IrRh$_3$ (#139) was studied in PET-MAD-S 1.6 (machine-learned potential), where its volume of the unit cell equals 110.7 Å³ and its number of atoms in the cell equals 8. Within SevenNet-l3i5 (machine-learned potential), Zn$_4$SnSiO$_8$ (#216) is found to have a volume of the unit cell (56 atoms) of 622.2 Å³. Within HSE, Li2BaSiSe4 (I-42m) is found to have a volume of the unit cell (Z = 2) of 401.8 Å³. Sr$_3$O$_2$ (#63) was studied in r²SCAN, where its volume of the unit cell (Z = 32) equals 4125 Å³. Within r²SCAN, K$_2$CN$_2$ (#12) is found to have a volume of the unit cell of 179.1 Å³ and a number of formula units Z of 2. Within GGA-PBEsol, Cu$_2$InSb$_2$ (#164) is found to have a volume of the unit cell (Z = 1) of 108.2 Å³ and a volume per atom of 21.65 Å³. ReIr$_3$ (#194) was studied in r²SCAN, where its volume of the unit cell (Z = 2) equals 114.0 Å³. ordered Ga$_{0.5}$Al$_{0.5}$Sb (#115) was studied in PBE+D3, where its volume of the unit cell (4 atoms) equals 119.7 Å³. D022 NbAl3 (I4/mmm) was studied in HSEsol, where its volume of the unit cell (8 atoms) equals 123.6 Å³. Ba3VN3 (Cmcm) was studied in GGA-PBEsol, where its volume of the unit cell equals 589.7 Å³ and its number of formula units Z equals 4. AlB2-type LuB2 (P6/mmm) was studied in vdW-DF-cx, where its volume of the unit cell equals 33.03 Å³ and its number of formula units Z equals 1. LuHfTaO$_6$ (#13) was studied in r²SCAN, where its volume of the unit cell (Z = 4) equals 445.3 Å³. Within PBE+U, K$_2$B$_4$MnO$_9$ (#5) is found to have a volume of the unit cell of 431.4 Å³, a number of atoms in the cell of 32 and a volume per atom of 13.48 Å³. Na$_2$ThPbSeS$_3$ (#6) was studied in SevenNet-0 (machine-learned potential), where its volume of the unit cell (Z = 1) equals 210.5 Å³ and its volume per atom equals 26.31 Å³. HgMg$_3$Se$_3$Te (#156) was studied in r2SCAN+rVV10, where its volume of the unit cell equals 225.9 Å³ and its number of formula units Z equals 1. AgF$_3$ (#182) was studied in HISS, where its volume of the unit cell (8 atoms) equals 111.0 Å³. Sr$_2$ZnPAs (#36) was studied in PET-OMat-S+D3(BJ) (machine-learned potential), where its volume of the unit cell (Z = 4) equals 510.9 Å³. Ge$_3$SnO$_8$ (#12) was studied in rigid-ion Morse (force field), where its volume of the unit cell equals 240.0 Å³, its number of formula units Z equals 2 and its volume per atom equals 9.999 Å³. double perovskite Ba2CdWO6 (Fm-3m) was studied in r²SCAN, where its volume of the unit cell equals 588.8 Å³ and its number of formula units Z equals 4. Within SevenNet-l3i5 (machine-learned potential), TaNbMo$_2$Ir$_4$Si$_4$ (#6) is found to have a volume of the unit cell of 177.1 Å³ and a number of formula units Z of 1. Within r2SCAN+rVV10, CsGaGe4Se10 (I-4) is found to have a volume of the unit cell (Z = 2) of 1168 Å³. InAsS (Pnma) was studied in LDA, where its volume of the unit cell (Z = 4) equals 273.1 Å³. Ba$_2$Lu$_2$Hf$_2$O$_9$ (#143) was studied in HSE, where its volume of the unit cell (60 atoms) equals 856.8 Å³ and its volume per atom equals 14.28 Å³. Hf$_2$VTe$_6$ (#12) was studied in r2SCAN+D3(BJ), where its volume of the unit cell (18 atoms) equals 537.5 Å³.